Simulation summary

crystal, case, functional, film refractive index at 248 nm, film extinction coefficient at 248 nm
cubic barium metatitanate, "gap: G0W0, wavelength: 248, period: 100, width: 30, height: 150", "r2SCAN with the gap of G0W0@r2SCAN, with independent particles", 2.95, 0.92